[r²SCAN] K2Hg5 (P4/mbm): magnetic moment = 0.00 μB/atom
[r²SCAN+rVV10] monoclinic B2 O6 U1 (C2/m, No. 12): magnetic moment = 0.00 μB/atom
[r²SCAN+rVV10] tetragonal Al1 Ge1 Li1 Se4 (I-4, No. 82): magnetic moment = 0.00 μB/atom
[r²SCAN] matlockite-type BaBrF (P4/nmm, No. 129): magnetic moment = 0.00 μB/atom
[r²SCAN] tetragonal Ag1 Cs1 Pt1 (P4/mmm, No. 123): magnetic moment = 0.09 μB/atom
[r²SCAN+rVV10] tetragonal Cd4 Te5 Zn1 (I-4, No. 82): magnetic moment = 0.00 μB/atom
[r²SCAN] monoclinic Br2 Eu2 H4 Zn1 (C2, No. 5) (remark: the magnetic order is undecided): magnetic moment = 1.56 μB/atom
[r²SCAN+D4] trigonal Cd3 Cl4 S1 (P3m1, No. 156): magnetic moment = 0.00 μB/atom
[r²SCAN+rVV10] tetragonal Ir1 Zr2 (I4/mcm, No. 140): magnetic moment = 0.00 μB/atom
[r²SCAN] trigonal Cu1 Ni1 Sn2 (P-3m1, No. 164): magnetic moment = 0.00 μB/atom
[PBEsol] tetragonal Co2 P2 Sr1 (I4/mmm, No. 139) (remark: the magnetic order is undecided): magnetic moment = 0.14 μB/atom
[optB86b-vdW] hexagonal B1 N1 (P-6m2, No. 187): magnetic moment = 0.00 μB/atom